{"formula": "rhombohedral Cr3N2", "sg": "R-3m, #166", "xc": "LDA", "conventional cell volume (hexagonal axes, Z = 3) [Å³]": 125.6}